Computed values

Formula & Space group & Theory & Result \\
\hline
Mg₂TiAl & P4/mmm & DFT-PBEsol & conventional cell volume 72.38 Å³; number of formula units Z 1; volume per atom 18.09 Å³ \\
Cu4As2Se & P-6m2 & DFT (r2SCAN) & unit cell volume (Z = 1) 128.5 Å³ \\
MgZr₂In₂ & P4/mbm & DFT (r2SCAN) & unit cell volume (10 atoms) 227.7 Å³ \\
AlOCl & Pmmn & r2SCAN+D3 & unit-cell volume (6 atoms) 88.38 Å³ \\
BaSrCa₂P₂O & I4mm & hybrid DFT (HSE06) & unit cell volume (14 atoms) 344.6 Å³; volume per atom 24.61 Å³ \\
CeTa₂B₃ & Cmcm & DFT-PBE & cell volume V 333.8 Å³; number of atoms in the cell 24 \\
TiMo₂TaTe₈ & Pmm2 & rVV10 & unit cell volume (12 atoms) 327.3 Å³ \\
MnP-type WP & Pnma & DFT (r2SCAN) & unit cell volume 116.2 Å³; number of formula units Z 4 \\
MgZnSi2As4 & Pc & DFT-PBEsol & unit cell volume 357.7 Å³; number of atoms in the cell 16; volume per atom 22.35 Å³ \\
MoReSTe3 & P3m1 & rev-vdW-DF2 & volume of the conventional unit cell 140.1 Å³; number of formula units Z 1 \\
Sr4NiPd3Se8 & C2/m & SevenNet-0 (machine-learned potential) & conventional cell volume (Z = 2) 834.5 Å³ \\
SrTa₂O₆ & Fm3̄m & hybrid DFT (HSE06) & volume of the conventional unit cell (Z = 32) 3940 Å³ \\